First-principles data

PbTiO$_{3}$ (lead(II) titanate) (space group Imma, orthorhombic) was studied in DFT (r2SCAN), where its effective mass of electrons along the crystallographic a axis equals 0.73 mₑ, its electron effective mass along the c axis equals 0.74 mₑ and its electron effective mass along the b axis equals 0.85 mₑ.
Within r²SCAN+U, AcNiO$_{6}$Rh (space group P312, trigonal) is found to have a m$_{e}$* in the ab plane of 6.8 mₑ.
CsNaPaS$_{3}$ (space group P2$_{1}$/m, monoclinic) was studied in r²SCAN+rVV10, where its electron effective mass along the b axis equals 5.8 mₑ and its effective mass of electrons along the crystallographic a axis equals 9.0 mₑ.
Within r²SCAN+rVV10, Cs$_{2}$Po$_{4}$RbTa (space group I$\bar{4}$2m, tetragonal) is found to have a m$_{e}$* in the ab plane of 0.81 mₑ and an electron effective mass along the c axis of 1.2 mₑ.
Within DFT (r2SCAN), BaAlB$_{4}$O$_{8}$(OH)·H$_{2}$O (space group C2/c, monoclinic) is found to have an electron effective mass along the b axis of 0.55 mₑ, an electron effective mass in a direction tilted 3 degrees from the perpendicular to the ab plane of 0.57 mₑ and a m$_{e}$* (3° from [100]) of 0.65 mₑ.
Within r²SCAN+U+rVV10, Cl$_{2}$CsIMn (space group R$\bar{3}$m, rhombohedral) is found to have a m$_{e}$* in the ab plane of 2.3 mₑ and an electron effective mass along the c axis of 20 mₑ.
Within DFT (r2SCAN), Na2Ag2HfSe4 (space group C2/m) is found to have an electron effective mass along the b axis of 0.22 mₑ, an electron effective mass along a direction 3° from [001] of 1.1 mₑ and an effective mass of conduction electrons along a direction inclined 3° to the reciprocal lattice vector a* of 9.4 mₑ.
CoCs$_{2}$O$_{12}$U$_{3}$ (space group R$\bar{3}$m, rhombohedral) was studied in r²SCAN+U, where its m$_{e}$* in the ab plane equals 18 mₑ.